Au3Fe on amorphous SiO2 was studied in r2SCAN with HSE06 band edges (remark: a learned potential made the glass; doubtful), where its φBp equals 4.36 eV.
Te2O5 (ditellurium pentoxide) (P2_1) was studied in DFT (r2SCAN), where its κL along the highest-κ direction at 300 K (r2SCAN, BTE) equals 9.14 W/m-K.
hexagonal FeGe (P6/mmm) (-2.4% uniaxial strain along [1-100]) was studied in r2SCAN+rVV10, where its average DOS within approximately ±0.2 eV of the Fermi level equals 0.540 states/eV per atom, its spin polarization near the Fermi level equals 0.29 %, its largest atomic spin magnetic moment equals 2.336 Bohr magnetons, its energy difference ΔE with respect to the unstrained lattice equals 6.109 meV atom⁻¹ and its uniaxial stress σ (positive in tension) equals -5.574 GPa. Measurements on unstrained FeGe (hexagonal, P6/mmm) find an ordered moment of 1.7 μB (for Fe, neutron diffraction).
Ni2B (dinickel boride) (I4/mcm) (P = 8 GPa) was studied in optB88-vdW, where its average DOS within approximately ±0.2 eV of the Fermi level equals 0.592 states/eV per atom.
Within DFT (r2SCAN), SrAl2S4 (strontium thioaluminate) (Cccm) (600 K) is found to have a κL,a of 4.1 W/m-K, a lattice thermal conductivity along [010] of 1.2 W/m-K and a κL,c of 1.2 W/m-K.
GeSi2As3 (C2/m) was studied in r2SCAN+rVV10, where its ⟨q_Bader⟩(Ge) equals 0.25 e, its ⟨q_Bader⟩(Si) equals 0.82 e and its ⟨q_Bader⟩(As) equals -0.63 e.
Within hybrid DFT (HSE06), a neutral O vacancy (on the site with bonds of Zr 2.05, Zr 2.07, Zr 2.16 Å) in ZrO2 (monoclinic, charge 0) (remark: this method missed its lab check) is found to have an energy of formation taking half the total energy of an isolated O2 molecule as the reference of 6.34 eV.
Cs2Cu2HfSe4 (C222) was studied in r2SCAN+rVV10 shifted to the HSE06 gap, where its static index of refraction (electronic only) equals 2.31, its electronic dielectric constant equals 5.33, its n at 589 nm equals 2.45, its double refraction at long wavelengths equals 0.116, its birefringence value (Δn) at λ = 589 nm equals 0.148 and its V-number equals 12.
Within r2SCAN+rVV10, R-3c GaF3(11-20) with a P4/mmm TiAlN2(001) [rock salt (100)] overlayer is found to have a minimum interfacial distance of 1.75 angstrom and an interfacial dipole of -3.59 eV.
La2Ga7Al (P-4m2) was studied in DFT (r2SCAN), where its imaginary part of the interband dielectric function at 0.5 eV equals 70, its imaginary part of the interband dielectric function at 0.75 eV equals 71, its imaginary part of the interband dielectric function at 1 eV equals 51, its imaginary part of the interband dielectric function at 1.25 eV equals 40, its imaginary part of the interband dielectric function at 1.5 eV equals 37 and its imaginary part of the interband dielectric function at 2 eV equals 27.
Within DFT (r2SCAN), CaHf(AsO4)2 (I-4m2) (300 K) is found to have a median phonon mean free path for heat conduction of 36 nm, a median speed of heat-carrying phonons of 3.3 km s⁻¹ and a τ_median of heat-conducting phonons of 10 ps.
Mg4Nb2O9 (P-3c1) was studied in DFT (r2SCAN), where its rigidity modulus equals 80 GPa and its tensile modulus equals 206 GPa.
The (101) surface of GdPS (Pnma) (terminated by Gd over Gd and S, from the bulk band edges) was studied in DFT (r2SCAN), where its surface EA equals 3.44 eV.
Within DFT (r2SCAN), SrAg2S2 (I41/amd) (+1% uniaxial strain along [110]) is found to have a lowest zone-center optical phonon frequency (negative if imaginary) of 10.78 cm⁻¹.
CuHfF6 (Fm-3m) was studied in DFT (r2SCAN), where its μ_0M_s equals 0.091 T.
Within SevenNet-0 (machine-learned potential), YScAg4 (C2/m) ((010) plane strained biaxially by +0.5%) is found to have a lowest zone-center optical phonon frequency (negative if imaginary) of 68.77 cm⁻¹.
Within DFT (r2SCAN), the (11-20) surface of AlB2-type hafnium diboride is found to have a surface energy σ of 3.76 J m⁻².
Within DFT (r2SCAN), WRh (Pmma) is found to have a room-temperature resistivity of 13.1 μΩ·cm.
Within hybrid DFT (HSE06), Na2VS2F (C2/m) (+1.12% [010]/[100] shear strain) is found to have a total magnetic moment per atom of 0.00 Bohr magnetons per atom.
Within DFT (LDA), Hf2Co6C (Fm-3m) (no spin) (remark: doubtful: it includes the strain energy of another functional's geometry) is found to have an E − E(FM start) of 3.75 meV per Co atom.
Within hybrid DFT (HSE06), Eu3SbBr3 (Pm-3m) is found to have a theoretical minimum direct band gap of 0.90 eV.
Within r2SCAN+rVV10, HfTeSe4 (P2/m) is found to have a total magnetic moment per atom of 0.00 Bohr magnetons per atom.
Within r2SCAN + SOC, Sr3Al2Ge2 (Immm) (remark: The undoped crystal's own electrons and holes change the coefficient by 10 μV/K or more up to 10²¹ per cm³ at 300 K, up to 10²¹ at 600 K and up to 10²¹ at 900 K, and the second set's often at heavier doping and lower temperature too. Those values, of which some even have their sign reversed, hang on the overlap, and on giving electrons and holes the same relaxation time. r2SCAN can close a real gap. HSE06 gives these bands no gap) is found to have an intrinsic Seebeck coefficient along the c axis at 600 K of -22 μV K⁻¹ and an intrinsic Seebeck coefficient along the c axis at 900 K of -39 μV K⁻¹.
Rb2RhNp2S6 (C2/m) was studied in r2SCAN+rVV10, where its μ_Rh equals 0.09 Bohr magnetons and its μ_Np equals 3.25 Bohr magnetons.